Computed values

compound, symmetry, theory, result
CeTm4N5, I4/m, r2SCAN, energy above the hull (EAH) 33 meV per atom; density of states at the Fermi level 0.46 per eV per atom; bare electronic specific heat coefficient γ 10.8 mJ/(mol K²); theoretical density 10.39 g/cm^3; net moment μ_net not counting the thulium 4f electrons 0.40 μB per formula unit
Ta3Te4Se2, P3m1, r²SCAN+rVV10, energy above the hull (EAH) 50 meV per atom; cohesive energy (E_coh) 5.04 eV/atom; density of states at the Fermi level 0.41 per eV per atom; bare electronic specific heat coefficient γ 8.73 mJ/(mol K²); theoretical density 8.42 g/cm^3; formation energy with SOC -0.544 eV/atom
V5RhSi2, P-4m2, r2SCAN, energy above the hull (EAH) 0.0 meV per atom; cohesive energy (E_coh) 5.38 eV/atom; density of states at the Fermi level 0.69 per eV per atom; bare electronic specific heat coefficient γ 13.04 mJ/(mol K²); theoretical density 6.74 g/cm^3
Ca3Ag4Zn2, C2/m, r2SCAN, energy above the hull (EAH) 21 meV per atom; cohesive energy (E_coh) 2.57 eV/atom; density of states at the Fermi level 0.48 per eV per atom; bare electronic specific heat coefficient γ 10.26 mJ/(mol K²); theoretical density 5.55 g/cm^3
LaAu2Ge2, P4/nmm, r2SCAN, energy above the hull (EAH) 0.0 meV per atom; cohesive energy (E_coh) 4.35 eV/atom; density of states at the Fermi level 0.31 per eV per atom; bare electronic specific heat coefficient γ 3.60 mJ/(mol K²); theoretical density 10.69 g/cm^3; formation energy with SOC -0.668 eV/atom
Sr2Pt5Cu5, Pmmm, r2SCAN, energy above the hull (EAH) 0.0 meV per atom; cohesive energy (E_coh) 4.82 eV/atom; density of states at the Fermi level 0.34 per eV per atom; bare electronic specific heat coefficient γ 9.5 mJ/(mol K²); theoretical density 11.94 g/cm^3; formation energy with SOC -0.516 eV/atom
ScCoAl, Pnma, r2SCAN, energy above the hull (EAH) 55 meV per atom; cohesive energy (E_coh) 4.54 eV/atom; density of states at the Fermi level 0.48 per eV per atom; bare electronic specific heat coefficient γ 3.39 mJ/(mol K²); theoretical density 4.64 g/cm^3
AuSn2Se4, Cc, r²SCAN+rVV10, energy above the hull (EAH) 91 meV per atom; cohesive energy (E_coh) 3.37 eV/atom; density of states at the Fermi level 0.24 per eV per atom; bare electronic specific heat coefficient γ 3.99 mJ/(mol K²); theoretical density 6.96 g/cm^3; formation energy with SOC -0.279 eV/atom
MoRu2, P6_3/mmc, r2SCAN, energy above the hull (EAH) 282 meV per atom; cohesive energy (E_coh) 5.84 eV/atom; density of states at the Fermi level 1.11 per eV per atom; bare electronic specific heat coefficient γ 7.86 mJ/(mol K²); theoretical density 11.17 g/cm^3
Nb2PdIn, Pmma, r2SCAN, energy above the hull (EAH) 0.0 meV per atom; cohesive energy (E_coh) 5.16 eV/atom; density of states at the Fermi level 0.53 per eV per atom; bare electronic specific heat coefficient γ 5.00 mJ/(mol K²); theoretical density 9.51 g/cm^3
CuTiSn2S5, Cmc2_1, r²SCAN+rVV10, energy above the hull (EAH) 79 meV per atom; cohesive energy (E_coh) 4.25 eV/atom; density of states at the Fermi level 0.15 per eV per atom; bare electronic specific heat coefficient γ 3.24 mJ/(mol K²); theoretical density 4.65 g/cm^3; formation energy with SOC -0.757 eV/atom
Y2Pt3Al4Si, P-4m2, r2SCAN, energy above the hull (EAH) 96 meV per atom; cohesive energy (E_coh) 5.47 eV/atom; density of states at the Fermi level 0.55 per eV per atom; bare electronic specific heat coefficient γ 13.0 mJ/(mol K²); theoretical density 8.21 g/cm^3; formation energy with SOC -1.030 eV/atom
Ag5HgSbO6, P-31c, r2SCAN, energy above the hull (EAH) 0.0 meV per atom; cohesive energy (E_coh) 3.24 eV/atom; density of states at the Fermi level 0.03 per eV per atom; bare electronic specific heat coefficient γ 0.9 mJ/(mol K²); theoretical density 8.44 g/cm^3; formation energy with SOC -0.589 eV/atom
Ca2LaAg4, Immm, r2SCAN, energy above the hull (EAH) 26 meV per atom; cohesive energy (E_coh) 3.08 eV/atom; density of states at the Fermi level 0.59 per eV per atom; bare electronic specific heat coefficient γ 9.73 mJ/(mol K²); theoretical density 5.91 g/cm^3
SrCa5Mg3, P6_3/mcm, r2SCAN, energy above the hull (EAH) 60 meV per atom; cohesive energy (E_coh) 1.93 eV/atom; density of states at the Fermi level 0.90 per eV per atom; bare electronic specific heat coefficient γ 19.17 mJ/(mol K²); theoretical density 1.82 g/cm^3
CaLa2Zn2, P4/mbm, r2SCAN, energy above the hull (EAH) 46 meV per atom; cohesive energy (E_coh) 2.80 eV/atom; density of states at the Fermi level 0.87 per eV per atom; bare electronic specific heat coefficient γ 10.25 mJ/(mol K²); theoretical density 5.07 g/cm^3
Y3Pd2Ga9, Immm, r2SCAN, energy above the hull (EAH) 0.0 meV per atom; cohesive energy (E_coh) 4.01 eV/atom; density of states at the Fermi level 0.19 per eV per atom; bare electronic specific heat coefficient γ 6.4 mJ/(mol K²); theoretical density 7.31 g/cm^3
La2Zn4GaAl3, P-4m2, r2SCAN, energy above the hull (EAH) 37 meV per atom; cohesive energy (E_coh) 3.23 eV/atom; density of states at the Fermi level 0.30 per eV per atom; bare electronic specific heat coefficient γ 7.1 mJ/(mol K²); theoretical density 5.78 g/cm^3
Sc4SbN3, P6_3/mmc, r2SCAN, energy above the hull (EAH) 121 meV per atom; cohesive energy (E_coh) 5.92 eV/atom; density of states at the Fermi level 0.34 per eV per atom; bare electronic specific heat coefficient γ 6.40 mJ/(mol K²); theoretical density 5.09 g/cm^3; formation energy with SOC -1.794 eV/atom
Sc2Ag4In3, P-3m1, r2SCAN, energy above the hull (EAH) 63 meV per atom; cohesive energy (E_coh) 3.23 eV/atom; density of states at the Fermi level 0.40 per eV per atom; bare electronic specific heat coefficient γ 8.55 mJ/(mol K²); theoretical density 8.04 g/cm^3
Sr3ScIn12, P4/mmm, r2SCAN, energy above the hull (EAH) 80 meV per atom; cohesive energy (E_coh) 2.77 eV/atom; density of states at the Fermi level 0.43 per eV per atom; bare electronic specific heat coefficient γ 16.3 mJ/(mol K²); theoretical density 6.56 g/cm^3
Ba8Sc, I4/mmm, r2SCAN, energy above the hull (EAH) 125 meV per atom; cohesive energy (E_coh) 2.13 eV/atom; density of states at the Fermi level 1.01 per eV per atom; bare electronic specific heat coefficient γ 21.51 mJ/(mol K²); theoretical density 3.54 g/cm^3
Ba2Cu6As5, I4/mmm, r2SCAN, energy above the hull (EAH) 25 meV per atom; cohesive energy (E_coh) 3.69 eV/atom; density of states at the Fermi level 0.43 per eV per atom; bare electronic specific heat coefficient γ 13.1 mJ/(mol K²); theoretical density 6.71 g/cm^3
ZrTiAl4, F-43m, r2SCAN, energy above the hull (EAH) 51 meV per atom; cohesive energy (E_coh) 4.61 eV/atom; density of states at the Fermi level 0.20 per eV per atom; bare electronic specific heat coefficient γ 2.82 mJ/(mol K²); theoretical density 4.08 g/cm^3